First-principles data

r2SCAN run on Ti7SiN8 (Fm-3m), T/K = 600 finished: median heat-carrier MFP = 34 nm, median heat-carrier speed = 5.2 km s⁻¹, median relaxation time τ of the heat carriers = 5.8 ps
r2SCAN run on thortveitite-type In2Si2O7, T/K = 600 finished: median heat-carrier MFP = 25 nm, median heat-carrier speed = 3.4 km s⁻¹, median relaxation time τ of the heat carriers = 5.9 ps
r2SCAN run on rubidium thallium magnesium fluoride (RbTlMgF4) (I4mm), T/K = 300 finished: median heat-carrier MFP = 2.3 nm, median heat-carrier speed = 1.9 km s⁻¹, median relaxation time τ of the heat carriers = 1.4 ps
r2SCAN+U run on CrUO4 (Pbcn), at 300 K finished: median heat-carrier MFP = 67 nm, median heat-carrier speed = 2.5 km s⁻¹, median relaxation time τ of the heat carriers = 23 ps
r2SCAN run on Ca3B2N4 (Pnnm), T/K = 300 finished: median heat-carrier MFP = 10 nm, median heat-carrier speed = 3.6 km s⁻¹, median relaxation time τ of the heat carriers = 2.8 ps
r2SCAN run on HfRuIrGa (F-43m), at 600 K finished: median heat-carrier MFP = 13 nm, median heat-carrier speed = 2.1 km s⁻¹, median relaxation time τ of the heat carriers = 6.7 ps
r2SCAN run on MgZnO2 (Pna21), at 300 K finished: median heat-carrier MFP = 150 nm, median heat-carrier speed = 3.2 km s⁻¹, median relaxation time τ of the heat carriers = 40 ps
r2SCAN run on gallium aluminum arsenide (Ga7AlAs8) (F-43m), T/K = 300 finished: median heat-carrier MFP = 320 nm, median heat-carrier speed = 2.6 km s⁻¹, median relaxation time τ of the heat carriers = 100 ps
r2SCAN+rVV10 run on gold indium telluride (AuIn5Te8) (C2), T/K = 300 finished: median heat-carrier MFP = 33 nm, median heat-carrier speed = 1.3 km s⁻¹, median relaxation time τ of the heat carriers = 22 ps
r2SCAN run on RuTa2O7F (Cmmm), T/K = 300 finished: median heat-carrier MFP = 29 nm, median heat-carrier speed = 3.7 km s⁻¹, median relaxation time τ of the heat carriers = 5.6 ps
r2SCAN+rVV10 run on NiMnS4 (C2/m), at 600 K finished: median heat-carrier MFP = 34 nm, median heat-carrier speed = 3.2 km s⁻¹, median relaxation time τ of the heat carriers = 9.3 ps
r2SCAN run on Li4RhSbO6 (C2), T/K = 300 finished: median heat-carrier MFP = 21 nm, median heat-carrier speed = 3.8 km s⁻¹, median relaxation time τ of the heat carriers = 5.1 ps
r2SCAN+U run on BiCrGeO6 (P42nm), at 300 K finished: median heat-carrier MFP = 92 nm, median heat-carrier speed = 3.5 km s⁻¹, median relaxation time τ of the heat carriers = 22 ps
r2SCAN run on BeGeN2 (Pna2_1), T/K = 300 finished: median heat-carrier MFP = 290 nm, median heat-carrier speed = 4.9 km s⁻¹, median relaxation time τ of the heat carriers = 55 ps
r2SCAN run on barium tungsten oxide (Ba3W2O9) (R-3c), T/K = 300 finished: median heat-carrier MFP = 7.3 nm, median heat-carrier speed = 2.2 km s⁻¹, median relaxation time τ of the heat carriers = 3.4 ps
r2SCAN+U run on kagome-staircase Ni3V2O8, T/K = 300 finished: median heat-carrier MFP = 80 nm, median heat-carrier speed = 3.6 km s⁻¹, median relaxation time τ of the heat carriers = 21 ps